{"formula": "Ni2In-type MnPtGa", "xc": "r²SCAN", "total spin moment [μB/formula unit]": 4.07}
{"formula": "MgMoF6", "sg": "P-31c", "xc": "GGA-PBEsol", "remark": "other calculations of this phase find no net moment", "magnetic moment [μB/formula unit]": 2.0}
{"formula": "rubidium niobate (RbNbO3)", "sg": "Cmcm", "xc": "r²SCANh", "magnetic moment per formula unit [μB]": 0.00}
{"formula": "Cu3TiSe4", "sg": "P-43m", "xc": "r²SCAN", "total spin moment per formula unit [μB]": 0.00}
{"formula": "AcAgCdSe3", "sg": "Cmcm", "xc": "r²SCAN", "total magnetic moment [μB per formula unit]": 0.00}
{"formula": "ThFe5", "sg": "P6/mmm", "xc": "r²SCAN", "total spin moment [μB per formula unit]": 11.57}
{"formula": "GeSeS", "sg": "I2_12_12_1", "xc": "r²SCAN+rVV10", "total magnetic moment [μB per formula unit]": 0.00}
{"formula": "Be4P2BrCl", "sg": "I-42m", "xc": "r²SCAN+rVV10", "magnetic moment per formula unit [μB]": 0.00}
{"formula": "InGaN2", "sg": "I-42d", "xc": "HSE", "net magnetic moment [μB per formula unit]": 0.00}
{"formula": "Ba2Sr(O2)3", "sg": "Immm", "xc": "HSE", "net moment per formula unit [μB]": 0.00}
{"formula": "CaY7Ag2GeSi6As3", "sg": "R3m", "xc": "r²SCAN", "net moment [μB/formula unit]": 0.00}
{"formula": "Ag2Sc2US6", "sg": "C2/m", "xc": "r²SCAN", "total magnetization per formula unit [μ_B]": 0.00}
{"formula": "V2SiO5", "sg": "P-1", "xc": "r²SCAN", "remark": "the magnetic order is undecided", "total spin moment per formula unit [μB]": 0.00}
{"formula": "VMn3In2C2", "sg": "P3m1", "xc": "GGA-PBEsol", "remark": "another spin order may be lower", "magnetic moment [μB per formula unit]": 5.32}
{"formula": "Co2NbSn", "sg": "I4/mmm", "xc": "GGA-PBEsol", "remark": "the magnetic order is undecided", "total spin moment per formula unit [μB]": 0.00}
{"formula": "InPaN2", "sg": "R-3m", "xc": "r²SCAN", "total magnetic moment [μB per formula unit]": 0.00}